Compound & Space group & Case & Functional & Remark & Work function [eV] \\
\hline
LaFeSi2 & Cmcm & (001) surface, 8.0 Å film & hybrid DFT (HSE06) & doubtful & 3.57 \\
GeOZr3 & Cmcm & (1 0 0) facet, thickness t = 5.3 Å & DFT (r2SCAN) & - & 3.30 \\
B19′ CuZr & - & (0 1 0) facet, terminated by CuZr over CuZr & DFT (r2SCAN) & - & 3.88 \\
AgMg4Rh3 & R-3m & (11-20) facet & DFT (r2SCAN) & - & 4.16 \\